Simulation summary

With r2SCAN+rVV10, we obtain for the barium magnesium tin sulfide BaMgSnS4 (space group Fdd2) a ⟨q_Bader⟩(Ba) of 1.54 e, a ⟨q_Bader⟩(Mg) of 1.68 e, a ⟨q_Bader⟩(Sn) of 1.59 e and a ⟨q_Bader⟩(S) of -1.20 e. With r2SCAN, we obtain for intermetallic Cr4Al11 (space group P-1) an elastic shear modulus of 74.9 GPa, a Young's modulus E of 180 GPa, a negative ratio of transverse to axial strain of 0.20, a density ρ of 3.77 g/cm^3, a B of 98.0 GPa and an AU of 0.47.